crystal & symmetry & system & functional & computed band gap [eV] \\
\hline
AuAsSe & P2$_{1}$/m & at 3 GPa & HSE06 & 0.00 \\
Lu$_{2}$SiS & R$\bar{3}$m & - & HSE06 & 0.00 \\